Within DFT (r2SCAN), BaMgSn2Se6 [P21/c] is found to have a V/N of 31.6 Å^3/atom.